## Na2Te in I4/mmm, no. 139
PET-MAD-S 1.6+D3(BJ) (machine-learned potential) results
unit-cell volume (Z = 2): 186.0 Å³

## Hf4ReCu3 in Im-3m, no. 229
DFT-PBE results
unit cell volume (Z = 2): 275.4 Å³

## CoTh2N3 in Immm, no. 71
r2SCAN+rVV10 results
volume of the unit cell (12 atoms): 167.8 Å³
volume per atom: 13.98 Å³

## InGaN2 in P3m1, no. 156
DFT (LDA) results
unit cell volume: 52.25 Å³
number of formula units Z: 1

## CaAl2ThO6 in P2_1/m, no. 11
DFT-r2SCAN results
cell volume: 210.0 Å³
number of formula units Z: 2

## SiSn in P6_3mc, no. 186
DFT-r2SCAN results
cell volume V: 108.8 Å³
number of formula units Z: 2

## Cd2InBi5 in Cm, no. 8
r2SCAN+rVV10 results
unit cell volume (Z = 2): 473.3 Å³

## SrIn4Sn4 in P4_2/nmc, no. 137
DFT-r2SCAN results
cell volume V (18 atoms): 535.0 Å³

## L12 PtPd3
optB86b-vdW results
volume of the conventional unit cell: 59.89 Å³
number of atoms in the cell: 4

## Ba2NBr in R-3m, no. 166
DFT (LDA) results
cell volume (hexagonal axes): 326.6 Å³
number of formula units Z: 3

## SrNiP in P-6m2, no. 187
AM05 results
conventional cell volume (Z = 1): 58.23 Å³

## TlSnBrF2 in P2_1/m, no. 11
r2SCAN+rVV10 results
volume of the conventional unit cell: 239.9 Å³
number of formula units Z: 2